formula, space group, system, method, remark, result
CaMgHf2O6, "Imm2, orthorhombic", -, DFT-LDA, -, conduction-band effective mass 0.61 mₑ
LaAu4Si2, Cmmm, "La 3d core level, reference: fcc lanthanum, in space group 225", DFT (r2SCAN), -, initial-state component of the XPS chemical shift 0.05 eV
BaCu2SiSeS3, "P1, triclinic", -, hybrid DFT (HSE06), -, calculated E_gap 2.77 eV
TlBiCl6, "P312, trigonal", -, mTASK, -, hole effective mass (harmonic mean over directions) 2.868 mₑ
Y8P3NS3, R-3m, -, DFT (r2SCAN), -, small-sphere absorption in water over the 400–700 nm range 18 μm²/μm³; small-sphere absorption in water over the 700–1350 nm range 17 μm²/μm³
GdCoSn2, "Cmmm, orthorhombic", -, DFT (PBEsol), -, formation energy per atom -0.50 eV per atom
CeCo2CmO6, "P21, monoclinic", -, r2SCAN+U, -, total magnetization 6 μB per formula unit; net magnetization 0.60 T
ScNbNi2Sn2, "R3m, rhombohedral", (01-12) surface plane, r2SCAN+rVV10, from the mean of two faces 0.8 eV apart; about 0.5 eV more on a face of like energy; a learned potential puts a cut that couldn't be used 0.22 J/m² lower, surface electron affinity (semilocal DFT) 3.43 eV; surface IE (semilocal DFT) 3.97 eV
CoAuO2, "P63/mmc, hexagonal", -, r2SCAN+U, -, m_e* (∥ ab) 0.89 mₑ; electron effective mass along c 0.66 mₑ
Mn3Ti3Sb2O16, "P1, triclinic", -, r2SCAN+U, -, absolute difference between majority- and minority-spin VBM energies 1.40 eV; opposite-spin CBM relative to the overall CBM 0.76 eV
CsCeP4O12, "P21, monoclinic", -, r2SCAN+U, -, absolute difference between majority- and minority-spin VBM energies 2.93 eV; opposite-spin CBM relative to the overall CBM 0.86 eV
ZrS2, R-3m, "F on S's site, site 6c at 0 0 0.21, in the growth that favours it most", r2SCAN+rVV10 with HSE06 band edges, -, formation energy ΔE_f with the Fermi level at the center of the bandgap 0.21 eV
AlWO4, C2/m, holes, HSE06 with spin–orbit coupling, "The holes are so heavy that they may hop rather than move in bands, which the calculation assumes", thermoelectric power at 300 K and a carrier density of 1e+18 cm⁻³ 816 uV/K; thermoelectric power at 300 K and a carrier density of 1e+19 cm⁻³ 618 uV/K; thermoelectric power at 300 K and a carrier density of 1e+20 cm⁻³ 419 uV/K; thermoelectric power at 300 K and a carrier density of 1e+21 cm⁻³ 219 uV/K
AuInSe2, I-42m, "(105) surface, ending in Se over Au and In", r2SCAN+rVV10, -, surface energy per unit area 0.37 J m-2
Hf2RhIr, Pmmn, -, DFT (r2SCAN), -, small-sphere absorption in water over the 400–700 nm range 17 μm²/μm³; small-sphere absorption in water over the 700–1350 nm range 5.9 μm²/μm³
CaGa2Te4, "Cccm, orthorhombic", -, r2SCAN+rVV10, -, energy separation between the two highest valence bands 0.00 eV